DFT results

formula	symmetry	system	theory	remark	result	measured
LaCoZr2N4	Cmcm	-	r²SCAN	-	average volume per atom 13 Å³ per atom	-
Cu2InGaS4	I-42m	-	r²SCAN	-	energy above hull (E_hull) 3 meV/atom; cohesive energy Ec 3.78 eV/atom; density ρ 4.60 g/cm3	-
Cu2AuInS4	I-42m	-	r²SCAN	-	volume-specific absorption cross-section σ_abs/V of a small sphere in H₂O (400–700 nm) 8.0 μm²/μm³; volume-specific absorption cross-section σ_abs/V of a small sphere in H₂O (700–1350 nm) 32 μm²/μm³	-
Sr2FeReO6	C2/m	-	r²SCAN	-	Curie temperature TC 447 K; mean-field ordering temperature 559 K; θCW 559 K; energy span of the magnon dispersion 131 meV	Sr2FeReO6 (double perovskite, I4/m): Curie temperature = 419 K (83-85% B-site order)
Ag2In2SeS3	C2	hole carriers	r2SCAN + SOC	The undoped crystal's own electrons and holes change the coefficient by 10 μV/K or more up to 10¹⁹ per cm³ at 900 K, and the second set's often at heavier doping and lower temperature too. Those values hang on the gap, and on giving electrons and holes the same relaxation time. r2SCAN usually makes a gap too narrow. HSE06 gives these bands a gap of 1.36 eV	thermopower at 900 K for a doping level of 1e+18 cm⁻³ 131 uV/K; thermopower at 900 K for a doping level of 1e+19 cm⁻³ 507 uV/K; thermopower at 900 K for a doping level of 1e+20 cm⁻³ 328 uV/K; thermopower at 900 K for a doping level of 1e+21 cm⁻³ 162 uV/K	-
Cs2KMnAs2	Ibam	-	r2SCAN+rVV10	-	Mn magnetic moment 3.93 μB; As magnetic moment -0.13 μB	-
Pt2Sn3 on top of 4H-SiC(0001)	-	-	r2SCAN with HSE06 band edges	this method failed its lab check	electron Schottky barrier 1.51 eV; hole Schottky barrier 1.62 eV	-
YMg4In2	P42/mnm	-	r²SCAN	-	interband ε2 at 0.5 eV 72; interband ε2 at 0.75 eV 49; interband ε2 at 1 eV 36; interband ε2 at 1.25 eV 30; interband ε2 at 1.5 eV 30; interband ε2 at 2 eV 24	-
InAlWO6	P-31c	-	r²SCAN	-	effective hole mass parallel to the ab plane 4.5 m_0; hole eff. mass (c direction) 1.3 m_0	-
KMgP3O9	P-6c2	C on O's site, site 12l at 0.07 0.41 0.12	HSE	-	(0/-) defect level above the top of the valence band 3.27 eV; (0/-) defect level below the bottom of the conduction band 3.75 eV; (-/2-) defect level above the top of the valence band 3.95 eV; (-/2-) defect level below the bottom of the conduction band 3.07 eV	-
Sc12MoC7	R-3	-	r²SCAN	-	mean Bader charge on molybdenum atoms 1.40 e; mean Bader charge on carbon atoms -2.18 e	-
Ba3Ge2P4	C2/c	-	r2SCAN+rVV10	-	P 3p-band center vs. VBM (occupied states) -1.69 eV	-
Ca3MgGa3	Cmcm	-	r²SCAN	-	elastic stiffness constant C11 71.6 GPa; elastic stiffness constant C12 29.7 GPa; elastic stiffness constant C13 30.3 GPa; elastic stiffness constant C22 61.6 GPa; elastic stiffness constant C23 26.5 GPa; elastic stiffness constant C33 66.5 GPa	-
C30H22	P-1	-	r2SCAN+rVV10	-	pressure derivative of the band gap -98.3 meV/GPa; computed volume deformation potential of the band gap aV 1.00 eV; computed dE_g^dir/d ln V 0.95 eV; bulk modulus (K) 10.2 GPa	-
Ti2PdC	R3m	-	r²SCAN	-	ε′(633 nm) 1.8; imaginary dielectric function ε2(633 nm) 18	-
La2Cu5Ga	Cmcm	-	r²SCAN	-	average volume per atom 19 Å³ per atom	-